DFT results

According to AM05+U, Be₃CdS₂Te₂ in Pm, No. 6 has a conventional cell volume of 166.0 Å³ and a number of formula units Z of 1.
According to DFT (r2SCAN), AgGaSnSe4 in I-4 has a conventional cell volume of 385.0 Å³, a number of atoms in the cell of 14 and a volume per atom of 27.50 Å³.
At the DFT (r2SCAN) level, RaGaReN4 in I-4 shows a volume of the conventional unit cell (Z = 2) of 275.0 Å³.
At the r²SCAN+rVV10 level, BiPoBr in P-3m1 shows a volume of the unit cell of 217.6 Å³ and a number of atoms in the cell of 6.
According to MACE-MPA-0 (machine-learned potential), La2CoNiO6 in R-3 has a unit cell volume (hexagonal axes) of 356.9 Å³ and a number of formula units Z of 3.
At the PBE+D3(BJ) level, Sb4Se3Te3 in Pm shows a unit-cell volume of 584.5 Å³ and a number of formula units Z of 2.
At the DFT (PBEsol) level, KTiZr2O6 in Amm2 shows a unit cell volume of 380.7 Å³ and a number of formula units Z of 2.
At the DFT (PBE) level, YAlO₃ (yttrium orthoaluminate) in R3̄, No. 148 shows a cell volume V (hexagonal axes) of 345.7 Å³ and a number of formula units Z of 6.
At the DFT (PBEsol) level, ZrSiO4 in Cmmm shows a volume of the unit cell (Z = 2) of 123.5 Å³.
According to DFT (r2SCAN), BaMnO₃ (barium manganite) in R3̄m, No. 166 has a conventional cell volume (hexagonal axes, 60 atoms) of 755.4 Å³.
According to BEEF-vdW, BiAu₃ in I4/mmm, No. 139 has a volume of the unit cell (Z = 2) of 173.7 Å³.
According to DFT (r2SCAN), RbTcO3 in P-1 has a volume of the conventional unit cell of 191.5 Å³ and a number of formula units Z of 2.
According to DFT (r2SCAN), V4Cu2CN in P-3m1 has a conventional cell volume (Z = 1) of 89.64 Å³ and a volume per atom of 11.21 Å³.
At the DFT (r2SCAN) level, Ag₃Li₂KO₆ in C2/m, No. 12 shows a conventional cell volume of 638.7 Å³ and a number of atoms in the cell of 48.
At the r²SCAN+rVV10 level, CdTlCsSe₂ in C2/m, No. 12 shows a unit cell volume of 685.2 Å³ and a number of formula units Z of 4.
According to r²SCAN+U, Ti₅HfO₆ in P6̄, No. 174 has a conventional cell volume of 130.8 Å³ and a number of atoms in the cell of 12.